First-principles data

Within r²SCAN+D3(BJ)-ATM, Sn₃ZnO₄ (Pmm2, orthorhombic) is found to have a volume of the unit cell of 137.4 Å³ and a number of formula units Z of 1.